Q: What does rVV10 give for C18H12N2S2 [C2, #5]?
A: The volume of the unit cell (Z = 2) is 728.3 Å³ and the volume per atom is 10.71 Å³.

Q: What does CHGNet 0.3.0 (machine-learned potential) give for calcite-type aluminium orthoborate?
A: The volume of the unit cell (hexagonal axes) is 242.8 Å³ and the number of formula units Z is 6.